Simulation summary

| Crystal | Space group | System | Theory | Remark | Result |
|---|---|---|---|---|---|
| Bi2Si2O7 | C2/m | P on Si's site, in the growth that favours it most | r2SCAN with HSE06 band edges | further charges may be stable | formation energy (EF = Eg/2) -0.24 eV |
| Ni9Se8 | Fm-3m, no. 225 | - | r2SCAN | - | d ln μ/d ln V of the magnetic moment μ 0.38; inverse volume compressibility 89.8 GPa |
| Lu2S3 | R-3c, no. 167 | - | r2SCAN, quasi-harmonic to first order | - | r²SCAN orientation-averaged coefficient of linear thermal expansion at 300 K 6.6 10⁻⁶/K; average linear thermal expansion coefficient from 300 to 1000 K calculated with r2SCAN 7.1 10⁻⁶/K; r2SCAN Grüneisen parameter γ at 300 K 0.99; isochoric temperature derivative of pressure at 300 K from r2SCAN 1.60 MPa/K |
| TlGa2I3 | I4/mmm, no. 139 | - | r2SCAN+rVV10 | - | NN Ga–I separation 3.17 Å; NN Tl–I separation 3.35 Å |